compound & symmetry & case & functional & remark & result \\
\hline
CaSnS$_{2}$ & #123 & biaxially strained by -3% in the (001) plane & optB88-vdW & - & strain energy per atom 22.56 meV atom⁻¹; average in-plane stress (tensile positive) -5.395 GPa \\
R-Nb$_{2}$O$_{5}$ & - & strained +1.8% in shear between [010] and [001] & DFT-PBEsol & - & strain energy per atom 0.721 meV atom⁻¹; shear stress τ 0.924 GPa \\
corundum-type V2O3 & R-3c & +3% uniaxial strain along [11-20], other dimensions held & DFT-PBEsol & doubtful & strain energy per atom 8.773 meV atom⁻¹; σ$_{uniaxial}$ (tensile > 0) 10.17 GPa \\
D019 Ti$_{3}$Sn & - & biaxially strained by +2% in the (0001) plane & DFT-PBEsol & - & strain energy per atom 9.225 meV atom⁻¹; average in-plane stress (tensile positive) 4.395 GPa \\
ZrSi$_{2}$C$_{3}$ & #44 & -3% uniaxial strain parallel to [010] & DFT-r2SCAN & - & strain energy per atom 7.558 meV atom⁻¹; σ$_{uniaxial}$ (tensile > 0) -6.675 GPa \\
BaNbP$_{2}$O$_{8}$ & #164 & strained +3.38% in shear between [0001] and [1$\bar{1}$00] & SevenNet-0 (machine-learned potential) & - & strain energy per atom 0.460 meV atom⁻¹; shear stress τ 0.063 GPa \\
Ba2H3Br & P-3m1 & +4.5% shear strain between [11-20] and [1-100] & DFT-PBEsol & - & strain energy per atom 2.937 meV atom⁻¹; shear stress τ 1.007 GPa \\
Ge2SeTe & - & sheet, +1.5% biaxial strain in its plane & vdW-DF-cx & - & strain energy per atom 3.152 meV atom⁻¹; mean normal membrane stress (tension positive) 0.767 N/m \\
CdHfO$_{3}$ & #148 & biaxially strained by +2.4% in the (10$\bar{1}$0) plane & PET-OMAD-S (machine-learned potential) & - & strain energy per atom 8.489 meV atom⁻¹; average in-plane stress (tensile positive) 4.300 GPa \\
BaCF & #12 & strained +4.5% in shear between [100] and [010] & N12 & - & strain energy per atom 2.889 meV atom⁻¹; shear stress τ 0.971 GPa \\
Hf$_{2}$S & #194 & -2.4% axial strain along [1$\bar{1}$00] at fixed cross-section & DFT-PBEsol & - & strain energy per atom 8.265 meV atom⁻¹; σ$_{uniaxial}$ (tensile > 0) -5.395 GPa \\
chalcopyrite CuBSe$_{2}$ & - & (001) in-plane biaxial strain of -4.5%, no out-of-plane cell relaxation & vdW-DF-cx & - & strain energy per atom 56.17 meV atom⁻¹; average in-plane stress (tensile positive) -12.79 GPa \\
CsTaAs2O8 & C2/m & -1% biaxial strain in the (010) plane & DFT-r2SCAN & - & strain energy per atom 0.768 meV atom⁻¹; average in-plane stress (tensile positive) -0.446 GPa \\
ordered SnS$_{0.4}$Se$_{0.4}$Te$_{0.2}$ & #160 & (10$\bar{1}$0) in-plane biaxial strain of +1.6%, no out-of-plane cell relaxation & MACE-MPA-0 (machine-learned potential) & - & strain energy per atom 2.888 meV atom⁻¹; average in-plane stress (tensile positive) 1.211 GPa \\
Ti$_{5}$MoFe$_{6}$ & #71 & +1.2% uniaxial strain parallel to [100] & SevenNet-0 (machine-learned potential) & doubtful: it relaxed to a cell whose proportions differ from the given one's by over 8% & strain energy per atom 0.587 meV atom⁻¹; σ$_{uniaxial}$ (tensile > 0) 1.312 GPa \\
Y$_{2}$ZnIn & #225 & (110) in-plane biaxial strain of +1.5%, no out-of-plane cell relaxation & CHGNet 0.3.0 (machine-learned potential) & - & strain energy per atom 3.809 meV atom⁻¹; average in-plane stress (tensile positive) 1.517 GPa \\
Gd$_{2}$BiO$_{2}$ & #139 & +1% uniaxial strain parallel to [001] & MACE-MPA-0 (machine-learned potential) & - & strain energy per atom 0.446 meV atom⁻¹; σ$_{uniaxial}$ (tensile > 0) 0.660 GPa \\
LaAuPb & #186 & strained +0.75% in shear between [1$\bar{1}$00] and [0001] & MACE-MPA-0 (machine-learned potential) & - & strain energy per atom 0.175 meV atom⁻¹; shear stress τ 0.269 GPa \\
ordered Cd$_{0.25}$Zn$_{0.75}$Te & #160 & +3% uniaxial strain parallel to [11$\bar{2}$0] & SevenNet-l3i5 (machine-learned potential) & - & strain energy per atom 3.930 meV atom⁻¹; σ$_{uniaxial}$ (tensile > 0) 1.351 GPa \\
CoPdCu2N & P4/mmm & -3% biaxial strain in the (001) plane & DFT-r2SCAN & doubtful: the cells may be in different spin or electronic states, so their differences needn't come from the stated change & strain energy per atom 6.067 meV atom⁻¹ \\
B$_{4}$N$_{2}$PAs & #160 & -1.5% uniaxial strain parallel to [0001] & GFN1-xTB (tight binding) & - & strain energy per atom 3.522 meV atom⁻¹; σ$_{uniaxial}$ (tensile > 0) -8.144 GPa \\
Ni$_{2}$In$_{3}$ & #164 & -2.4% uniaxial strain parallel to [0001] & DFT-r2SCAN & doubtful & strain energy per atom 6.209 meV atom⁻¹ \\
Cu$_{2}$CdSnS$_{2}$Se$_{2}$ & #5 & biaxially strained by +1.5% in the (001) plane & DFT-r2SCAN & - & strain energy per atom 2.701 meV atom⁻¹; average in-plane stress (tensile positive) 1.254 GPa \\
GaAl$_{2}$N$_{3}$ & #44 & biaxially strained by -2% in the (001) plane & PET-MAD-S 1.6+D3(BJ) (machine-learned potential) & - & strain energy per atom 8.152 meV atom⁻¹; average in-plane stress (tensile positive) -6.310 GPa \\
LaTa2Ge2 & I4/mmm & +1.5% biaxial strain in the (100) plane & PET-OMAD-S (machine-learned potential) & - & strain energy per atom 3.728 meV atom⁻¹; average in-plane stress (tensile positive) 2.217 GPa \\
Pd2In3 & P-3m1 & -1% uniaxial strain along [11-20] & PET-OMat-S (machine-learned potential) & - & strain energy per atom 0.496 meV atom⁻¹; σ$_{uniaxial}$ (tensile > 0) -0.757 GPa \\